Computed values

Q: What does GGA-PBE give for NaMnSn2S6 in P312?
A: The density is 3.49 g/cm³, the E_compound − E_competing phases is -9 meV atom⁻¹, the cohesive energy E_c is 3.57 eV per atom and the electronic density of states at the Fermi level N(E_F) is 0.15 per eV per atom.

Q: What does r2SCAN+rVV10 give for KCl3 (potassium trichloride) in P-3c1?
A: The density is 2.31 g/cm³, the E_compound − E_competing phases is 17 meV atom⁻¹ and the cohesive energy E_c is 2.48 eV per atom.

Q: What does optB86b-vdW give for SiCl2 in Pnma?
A: The density is 1.93 g/cm³ and the E_compound − E_competing phases is 69 meV atom⁻¹.

Task: estimate the r²SCAN result for CaFe3Tc4O12 in Im-3.
Answer: density 6.04 g/cm³, E_compound − E_competing phases 111 meV atom⁻¹ and cohesive energy E_c 5.46 eV per atom

As measured, BaSe (Fm-3m) has a density of 5.02 g/cm³ (cubic, 298 K) and a cohesive energy of 191 kcal/mol (298 K).
Task: estimate the r2SCAN+rVV10 result for rock-salt barium selenide in Fm-3m.
Answer: density 4.98 g/cm³ and cohesive energy E_c 4.86 eV per atom

As measured, CsH (Fm-3m) has a density of 3.42 g/cm³ (rock salt, direct determination) and a cohesive energy of 82 kcal/mol, or 1.78 eV per atom.
Task: estimate the r2SCAN+rVV10 result for NaCl-type cesium hydride.
Answer: density 3.58 g/cm³, E_compound − E_competing phases 6 meV atom⁻¹ and cohesive energy E_c 1.85 eV per atom

Task: estimate the r²SCAN result for Na2CuAs in Cmcm.
Answer: density 3.68 g/cm³ and E_compound − E_competing phases -30 meV atom⁻¹

Task: estimate the r²SCAN result for LiPt2O3 in C2/m (non-spin-polarized).
Answer: density 9.34 g/cm³ and cohesive energy E_c 4.41 eV per atom

Task: estimate the r2SCAN+rVV10 result for KBiS2 (potassium bismuth sulfide) in C2/c.
Answer: density 4.48 g/cm³, E_compound − E_competing phases 52 meV atom⁻¹ and cohesive energy E_c 3.31 eV per atom

Task: estimate the r²SCAN result for LaBe2H7 in R-3.
Answer: density 2.98 g/cm³, E_compound − E_competing phases 25 meV atom⁻¹ and cohesive energy E_c 3.09 eV per atom

Q: What does r²SCAN give for Rh2Te in Pnma?
A: The density is 10.95 g/cm³, the cohesive energy E_c is 4.56 eV per atom and the electronic density of states at the Fermi level N(E_F) is 0.26 per eV per atom.

Task: estimate the GGA-PBE result for Gd4N2Se3 in C2/m.
Answer: density 6.93 g/cm³, E_compound − E_competing phases -30 meV atom⁻¹ and cohesive energy E_c 5.50 eV per atom

When Cs2S (Pnma) is measured, the density is 4.19 g/cm³ (direct density measurement) and the cohesive energy is 188.6 kcal/mol.
Q: What does r²SCAN give for Cs2S (caesium sulfide) in Fm-3m?
A: The density is 3.64 g/cm³, the E_compound − E_competing phases is -160 meV atom⁻¹ and the cohesive energy E_c is 2.67 eV per atom.

Q: What does GGA-PBE give for Cs3PO4 (caesium phosphate) in P2_1/m?
A: The density is 4.47 g/cm³.

Q: What does r²SCAN give for GdNi4As2 in P4_2/mnm?
A: The density is 9.17 g/cm³, the E_compound − E_competing phases is 11 meV atom⁻¹, the cohesive energy E_c is 4.68 eV per atom and the electronic density of states at the Fermi level N(E_F) is 0.73 per eV per atom.

Task: estimate the r²SCAN result for MnNiAs in Pnma.
Answer: density 7.26 g/cm³, E_compound − E_competing phases 14 meV atom⁻¹, cohesive energy E_c 3.98 eV per atom and electronic density of states at the Fermi level N(E_F) 0.30 per eV per atom

Experimentally, PbCN2 (Pnma) has a density of 6.6 g/cm³ (293 K).
Q: What does r2SCAN+rVV10 give for PbCN2 (lead cyanamide) in R3?
A: The density is 7.10 g/cm³, the E_compound − E_competing phases is 81 meV atom⁻¹ and the cohesive energy E_c is 5.04 eV per atom.

Q: What does GGA-PBE give for cubic LiRhO2?
A: The density is 5.99 g/cm³, the E_compound − E_competing phases is 19 meV atom⁻¹ and the cohesive energy E_c is 4.60 eV per atom.

Task: estimate the GGA-PBE result for Li2YScMg2Si3 in Pm.
Answer: density 2.64 g/cm³, cohesive energy E_c 3.56 eV per atom and electronic density of states at the Fermi level N(E_F) 0.05 per eV per atom

Task: estimate the r²SCAN result for SrPtAl in Pnma.
Answer: density 7.53 g/cm³, cohesive energy E_c 4.58 eV per atom and electronic density of states at the Fermi level N(E_F) 0.48 per eV per atom

Task: estimate the r²SCAN result for Na2Ga4O7 in P-3.
Answer: density 4.82 g/cm³, E_compound − E_competing phases 51 meV atom⁻¹ and cohesive energy E_c 4.56 eV per atom

Task: estimate the r²SCAN result for SrSnS2 in R-3m.
Answer: density 4.24 g/cm³ and cohesive energy E_c 4.12 eV per atom

Task: estimate the r²SCAN result for Cs3LaBi2 in Ibam.
Answer: density 4.65 g/cm³, E_compound − E_competing phases 22 meV atom⁻¹ and cohesive energy E_c 2.50 eV per atom

Q: What does r²SCAN give for Li3RhAl2 in Amm2?
A: The density is 3.49 g/cm³, the cohesive energy E_c is 3.27 eV per atom and the electronic density of states at the Fermi level N(E_F) is 0.386 per eV per atom.

Task: estimate the r2SCAN+rVV10 result for ThSnS4 in I41/a.
Answer: density 5.52 g/cm³, E_compound − E_competing phases 85 meV atom⁻¹ and cohesive energy E_c 5.03 eV per atom

Task: estimate the r²SCAN result for LuZnIn in P-62m.
Answer: density 9.35 g/cm³, cohesive energy E_c 3.19 eV per atom and electronic density of states at the Fermi level N(E_F) 0.24 per eV per atom

Experimentally, GdS2 (phase not stated) has a density of 5.98 g/cm³ (x-ray).
Q: What does GGA-PBE give for GdS2 (gadolinium disulfide) in P2_1/c?
A: The density is 5.90 g/cm³, the E_compound − E_competing phases is -1 meV atom⁻¹ and the cohesive energy E_c is 5.02 eV per atom.

Q: What does r²SCAN give for KCdBr3 in R3c?
A: The density is 4.07 g/cm³, the E_compound − E_competing phases is 40 meV atom⁻¹ and the cohesive energy E_c is 2.59 eV per atom.

Task: estimate the r2SCAN+rVV10 result for Cs2HgGeTe4 in I-42m.
Answer: density 5.76 g/cm³, E_compound − E_competing phases -3 meV atom⁻¹ and cohesive energy E_c 2.71 eV per atom

Task: estimate the r2SCAN+U result for Li2FeSiO4 (lithium iron silicate) in I-42m.
Answer: density 3.27 g/cm³ and E_compound − E_competing phases 16 meV atom⁻¹

Experiment gives Ag2CrO4 (Pnma) a density of 5.625 g/cm³ (298 K).
Q: What does r2SCAN+U give for Ag2CrO4 (silver chromate) in I-42d?
A: The density is 5.53 g/cm³ and the E_compound − E_competing phases is 14 meV atom⁻¹.

Task: estimate the r2SCAN+rVV10 result for ThCBr in C2/m.
Answer: density 7.66 g/cm³, E_compound − E_competing phases -86 meV atom⁻¹, cohesive energy E_c 6.44 eV per atom and electronic density of states at the Fermi level N(E_F) 0.38 per eV per atom